r2SCAN+rVV10 predicts that ScGeO [P4/nmm] has a volume of the unit cell (Z = 2) of 84.80 Å³. r2SCAN predicts that CuGa$_3$As$_2$Te$_2$ [No. 115] has a volume of the conventional unit cell (8 atoms) of 199.7 Å³. r2SCAN+rVV10 predicts that Mg$_8$Sn$_3$Se$_{14}$ [No. 13] has a unit cell volume of 1136 Å³ and a number of atoms in the cell of 50. MACE-MPA-0 (machine-learned potential) predicts that YScO$_4$ [No. 8] has a conventional cell volume (12 atoms) of 145.4 Å³. PBEsol gives Os$_3$Pd$_4$ [No. 12] a unit-cell volume (Z = 2) of 198.9 Å³. PET-MAD-S 1.6 (machine-learned potential) gives silver aluminium diselenide [No. 115] a volume of the conventional unit cell (Z = 1) of 98.09 Å³ and a volume per atom of 24.52 Å³. LDA predicts that Ru3Co2 [I4/mmm] has a unit cell volume of 118.9 Å³ and a number of atoms in the cell of 10. r2SCAN gives Au4Ca4BiSb3 [P-43m] a volume of the unit cell of 314.5 Å³ and a number of formula units Z of 1. PBEsol gives ScAlN$_2$ [No. 26] a volume of the unit cell of 92.98 Å³, a number of formula units Z of 2 and a volume per atom of 11.62 Å³. HSE06 gives SrPbHgO$_2$Cl$_2$ [No. 8] a unit cell volume of 312.8 Å³ and a number of atoms in the cell of 14. r2SCAN gives Ag2GaMnTe4 [I-4, No. 82] a conventional cell volume of 492.5 Å³, a number of atoms in the cell of 16 and a volume per atom of 30.78 Å³. SevenNet-l3i5+D3(BJ) (machine-learned potential) predicts that CsZnTlF$_4$ [No. 42] has a unit cell volume (Z = 4) of 520.6 Å³ and a volume per atom of 18.59 Å³. EAM (force field) gives PtCuAl$_2$ [No. 10] (remark: doubtful: it relaxed to a cell whose proportions differ from the given one's by over 8%) a unit-cell volume (4 atoms) of 57.32 Å³. optB88-vdW predicts that W$_2$Mo$_2$Se$_7$Te [No. 6] has a conventional cell volume of 267.7 Å³ and a number of atoms in the cell of 12. r2SCAN predicts that RbCa$_2$Tl [No. 225] has a conventional cell volume (Z = 4) of 550.2 Å³. r2SCAN+D3(BJ) predicts that 1T-HfTe2 [P-3m1] has a unit-cell volume (3 atoms) of 92.09 Å³.